Simulation summary

* Pd6Au3Ga in P21/m: r2SCAN meta-GGA conventional cell volume 312.0 Å³, number of atoms in the cell 20, volume per atom 15.60 Å³
* PbGe5O12 in P-31m: r2SCAN+rVV10 conventional cell volume 177.5 Å³, number of formula units Z 1
* CaZnAuAl in Cmc21: DFT (PBEsol) conventional cell volume 308.7 Å³, number of formula units Z 4
* Ta2Zr3 in Fmmm: r2SCAN meta-GGA conventional cell volume (Z = 4) 417.7 Å³, volume per atom 20.89 Å³